First-principles data

Within vdW-DF2, SnBi4S7 (space group P-3m1) is found to have a lowest zone-center optical phonon frequency (negative if imaginary) of 15.81 cm⁻¹.